{"formula": "hexagonal InPtSc", "sg": "P-62m", "xc": "r²SCAN", "unit cell volume (9 atoms) [Å³]": 174.6}
{"formula": "trigonal Bi2SrO6", "sg": "P-31m", "xc": "vdW-DF-cx", "cell volume V [Å³]": 144.7, "number of formula units Z": 1}
{"formula": "LaNiAl3", "sg": "I4mm", "xc": "SOGGA", "unit cell volume [Å³]": 187.4, "number of atoms in the cell": 10}
{"formula": "bcc Mo", "xc": "r²SCAN", "cell volume [Å³]": 31.39, "number of atoms in the cell": 2, "volume per atom [Å³]": 15.70}
{"formula": "rhombohedral GaIn3Sr2O8", "sg": "R-3m", "xc": "PBEsol", "cell volume V (hexagonal axes) [Å³]": 604.3, "number of atoms in the cell": 42, "volume per atom [Å³]": 14.39}
{"formula": "monoclinic CoRuLi4O6", "sg": "C2", "xc": "PBE+U", "conventional cell volume (24 atoms) [Å³]": 209.3}
{"formula": "hexagonal Sn3Pd2IrY3", "sg": "P-62m", "xc": "r²SCAN", "unit cell volume [Å³]": 194.0, "number of atoms in the cell": 9, "volume per atom [Å³]": 21.55}
{"formula": "tetragonal PbPt10GeP2", "sg": "I4/mmm", "xc": "HSE06", "unit cell volume (Z = 2) [Å³]": 439.9, "volume per atom [Å³]": 15.71}
{"formula": "rhombohedral SnKF3", "sg": "R-3", "xc": "r²SCAN", "cell volume V (hexagonal axes) [Å³]": 579.6, "number of atoms in the cell": 30}
{"formula": "SnSi4C5", "sg": "R3m", "xc": "PET-OMat-S (machine-learned potential)", "cell volume (hexagonal axes, 30 atoms) [Å³]": 348.2}
{"formula": "cubic CaTiO3", "sg": "Pm-3m", "xc": "AM05", "cell volume V (5 atoms) [Å³]": 56.89}
{"formula": "orthorhombic CaSr3O4", "sg": "Cmmm", "xc": "WC", "cell volume V (16 atoms) [Å³]": 257.9}
{"formula": "orthorhombic Rh7CoW", "sg": "Fmm2", "xc": "r²SCAN", "cell volume V (36 atoms) [Å³]": 491.7, "volume per atom [Å³]": 13.66}
{"formula": "TaGe2", "sg": "P6222", "xc": "TM", "volume of the unit cell (Z = 3) [Å³]": 141.7}
{"formula": "tetragonal Y3La4", "sg": "I4/mmm", "xc": "r²SCAN", "cell volume V (Z = 2) [Å³]": 507.9}
{"formula": "hexagonal RhRu", "sg": "P-6m2", "xc": "LDA", "cell volume V [Å³]": 26.45, "number of formula units Z": 1}
{"formula": "tetragonal Ac2BaP2", "sg": "I4/mmm", "xc": "r²SCAN", "unit cell volume (10 atoms) [Å³]": 378.7, "volume per atom [Å³]": 37.87}
{"formula": "cubic PtN2", "sg": "Pa-3", "xc": "r²SCAN", "unit-cell volume [Å³]": 112.0, "number of atoms in the cell": 12}
{"formula": "tetragonal SnCdAg", "sg": "I4mm", "xc": "BEEF-vdW", "unit-cell volume [Å³]": 141.0, "number of formula units Z": 2}
{"formula": "tetragonal BeNaP", "sg": "P4/nmm", "xc": "r2SCAN+D3(BJ)-ATM", "unit cell volume [Å³]": 92.40, "number of atoms in the cell": 6}
{"formula": "cubic PbCa6O8", "sg": "Fm-3m", "xc": "r²SCAN", "unit cell volume [Å³]": 882.0, "number of atoms in the cell": 60}
{"formula": "hexagonal TiHf2S3", "sg": "P-62c", "xc": "PBEsol", "unit cell volume [Å³]": 191.6, "number of formula units Z": 2}
{"formula": "orthorhombic Al4SbAs3", "sg": "Pmn21", "xc": "r2SCAN+rVV10", "volume of the conventional unit cell [Å³]": 387.4, "number of formula units Z": 2}
{"formula": "orthorhombic Al2In3P5", "sg": "Imm2", "xc": "PET-MAD-S 1.6 (machine-learned potential)", "volume of the unit cell (20 atoms) [Å³]": 469.8}
{"formula": "trigonal Al3YN4", "sg": "P3m1", "xc": "PBE", "unit cell volume (Z = 1) [Å³]": 98.93, "volume per atom [Å³]": 12.37}
{"formula": "rhombohedral TlKI2", "sg": "R-3m", "xc": "LDA", "unit cell volume (hexagonal axes, Z = 3) [Å³]": 470.8}
{"formula": "rhombohedral GeSi4", "sg": "R3m", "xc": "PBEsol", "unit cell volume (hexagonal axes) [Å³]": 615.7, "number of formula units Z": 6, "volume per atom [Å³]": 20.52}
{"formula": "orthorhombic LiNaCl2", "sg": "Amm2", "xc": "r2SCAN+D3(BJ)-ATM", "unit cell volume [Å³]": 185.7, "number of formula units Z": 2}
{"formula": "Ru2Si3", "sg": "Pbcn", "xc": "LDA", "unit-cell volume [Å³]": 534.8, "number of atoms in the cell": 40}
{"formula": "tetragonal Sn2NiMn5N2", "sg": "I4/mmm", "xc": "r²SCAN", "unit cell volume (20 atoms) [Å³]": 268.6}
{"formula": "GaBN2", "sg": "R3m", "xc": "PET-OMat-S (machine-learned potential)", "unit cell volume (hexagonal axes) [Å³]": 105.6, "number of formula units Z": 3}
{"formula": "AgSbO(SeO3)2", "sg": "Cmcm", "xc": "r2SCAN+rVV10", "volume of the conventional unit cell [Å³]": 597.5, "number of atoms in the cell": 44}